orthorhombic perovskite GdRhO3; r2SCAN; electron mass parallel to the a-axis 1.8 m_0; electron effective mass along c 1.9 m_0